Tl2Mn2O7(111) surface (space group Fd-3m) by RPBE -> RPBE-calculated adsorption energy E_ads for H2O -0.24 eV